Simulation summary

When CdIn2SiO6 (R3) (R3 order with 62% unlike pairs) is calculated with r2SCAN, the energy relative to the R-3 order is -7.081 meV/atom.